First-principles data

Rb2HgO2 (I4/mmm)
functional: DFT (PBEsol)
bulk modulus K: 28 GPa